DFT results

Within r²SCAN, VO2F (space group Cc, no. 9) is found to have a static dielectric constant of 28.9.

Sr3MnSn2O9 (space group P-3m1, no. 164) was studied in r2SCAN+U, where its mean Bader charge (Sr) equals 1.63 e, its mean Bader charge (Mn) equals 2.06 e, its mean Bader charge (Sn) equals 2.62 e and its mean Bader charge (O) equals -1.36 e.